Calculated properties

Crystal	Symmetry	Method	Result
In(OH)3 (indium(III) hydroxide)	R-3	PBE	unit cell volume (hexagonal axes, Z = 12) 785.4 Å³
NiFeO(AsO4)	Imma	r2SCAN+U	unit cell volume 380.2 Å³; number of formula units Z 4
SnO2 (stannic oxide)	P6_222	SG4	unit cell volume (Z = 3) 205.1 Å³
Mn8Co10NiPd	I4/mmm	PET-OMat-S (machine-learned potential)	unit cell volume (Z = 2) 467.6 Å³
ordered Sn1.5Ge0.5C	Cm	LDA	unit cell volume 222.6 Å³; number of atoms in the cell 12
shandite-type Ni3Pb2Se2	R-3m	MACE-MPA-0 (machine-learned potential)	unit cell volume (hexagonal axes) 406.9 Å³; number of formula units Z 3
BaZrF6	P21/c	r2SCAN+rVV10	unit cell volume 443.2 Å³; number of formula units Z 4
MgCd2Zn2Se5	I-4m2	r2SCAN	unit cell volume 515.9 Å³; number of atoms in the cell 20
hexagonal Laves phase zirconium dialuminide	-	r2SCAN	unit cell volume (12 atoms) 211.0 Å³; volume per atom 17.58 Å³
ScHfN2	P6_3/mmc	r2SCAN	unit cell volume (16 atoms) 183.4 Å³
SrGaSn	P63/mmc	r2SCAN	unit cell volume 341.0 Å³; number of formula units Z 4; volume per atom 28.42 Å³
MgPdAl	P4/nmm	r2SCAN	unit cell volume 110.3 Å³; number of atoms in the cell 6
hexagonal La2O3	P-3m1	OFR2	unit cell volume 79.92 Å³; number of atoms in the cell 5
Sn5SSe3Te	R3m	r2SCAN	unit cell volume (hexagonal axes) 847.4 Å³; number of atoms in the cell 30
LaMgGe	Pnma	r2SCAN	unit cell volume 299.4 Å³; number of formula units Z 4
NaAg2BiBrCl5	P1	r2SCAN	unit cell volume 267.5 Å³; number of atoms in the cell 10; volume per atom 26.75 Å³